r2SCAN meta-GGA gives rhombohedral Bi<sub>6</sub>WO<sub>12</sub> in R-3 a softest optical mode frequency at q = 0 (negative if unstable) of 63.79 1/cm, an average high-frequency dielectric constant of 6.026, a direction-averaged n(0) of 2.455 and a n<sub>e</sub> − n<sub>o</sub> of 0.010.
DFT (PBEsol) predicts that tetragonal PtNiGe in P4/nmm has a mean atomic volume of 13.4 Å3/atom.
r2SCAN meta-GGA predicts that orthorhombic Ba<sub>2</sub>Ag<sub>3</sub>In<sub>2</sub> in Cmcm has a reflectivity (450 nm) of 56 %, a reflectivity (550 nm) of 55 %, a reflectivity (633 nm) of 55 % and a reflectivity (650 nm) of 54 %.
r2SCAN meta-GGA gives orthorhombic MgTeO<sub>3</sub> in Pnma a calculated smallest direct gap including spin–orbit coupling (SOC) of 3.96 eV.
r2SCAN+rVV10 gives cubic Rb<sub>2</sub>SnCl<sub>6</sub> in Fm-3m an average on-site force constant of Rb of 20 N/m, an average on-site force constant of Sn of 264 N/m and an average on-site force constant of Cl of 74 N/m.
r2SCAN meta-GGA predicts that orthorhombic La<sub>3</sub>Ni<sub>2</sub>Ge<sub>3</sub> in Cmcm has an absorptive part of the interband relative permittivity at 3 eV of 13 and an absorptive part of the interband relative permittivity at 5 eV of 9.2.
HSE06+SOC gives electrons in tetragonal Ba<sub>4</sub>SbPO in I4mm an absolute Seebeck coefficient S(T = 600 K) at doping level N = 1e+18 cm⁻³ of -445 uV/K, an absolute Seebeck coefficient S(T = 600 K) at doping level N = 1e+19 cm⁻³ of -253 uV/K and an absolute Seebeck coefficient S(T = 600 K) at doping level N = 1e+20 cm⁻³ of -95 uV/K.
dielectric-dependent hybrid r2SCAN predicts that SrF2 in Fm-3m has a calculated E<sub>g</sub> (with SOC) of 12.4 eV.
r2SCAN meta-GGA predicts that a (001) film of CaNiIn<sub>2</sub> (about 8 Å thick, with Cd for the outermost In) has a work function Φ of 3.88 eV.
HSE06 hybrid DFT gives Ga8Ti8O27S in P1 a ΔH<sub>f</sub> of -2.50 eV/atom.
r2SCAN meta-GGA predicts that tetragonal PtCu<sub>2</sub>Zn in P4/mmm has an absorptive part of the interband relative permittivity at 3 eV of 10 and an absorptive part of the interband relative permittivity at 5 eV of 6.3.
r2SCAN meta-GGA predicts that tetragonal Ba<sub>3</sub>Au in P4/mmm has a spectral extent of optical hyperbolicity of 0.00 eV and a mean imaginary dielectric constant ε₂ due to interband transitions at wavelengths of 800 to 2500 nm of 22.
r2SCAN+U gives trigonal Sr<sub>3</sub>Ti<sub>2</sub>TaO<sub>9</sub> in P-3m1 a plasma frequency ω<sub>p</sub> of 2.00 eV, an rms band velocity at the Fermi level of 3.48 ×10⁵ m/s, a resistivity–mean free path product (ρλ) of 43.5 ×10⁻¹⁶ Ω m², a lowest free-carrier plasma energy of 0.62 eV, a plasma frequency along the direction where it is highest of 2.40 eV and a ρλ along the most favorable axis of 30.0 ×10⁻¹⁶ Ω m².
r2SCAN meta-GGA predicts that tetragonal Pr<sub>2</sub>Ni<sub>2</sub>In in P4/mbm has a reflectivity (450 nm) of 55 %, a reflectivity (550 nm) of 59 %, a reflectivity (633 nm) of 56 % and a reflectivity (650 nm) of 56 %.
r2SCAN+rVV10 predicts that 1T-PtS<sub>2</sub> (at 300 K) has an upper cut-off frequency enclosing 50% of the integrated spectral thermal conductivity κ(ω) of 90 1/cm and an upper cut-off frequency enclosing 90% of the integrated spectral thermal conductivity κ(ω) of 139 1/cm.
r2SCAN with HSE06 band edges predicts that a F substitutional on S in rhombohedral In<sub>2</sub>S<sub>3</sub> in R-3c (in the growth that favours it most) has a defect formation enthalpy with the Fermi energy at midgap of -0.37 eV.